delta-tungsten monocarbide by r2SCANh => conventional cell volume 20.68 Å³, number of formula units Z 1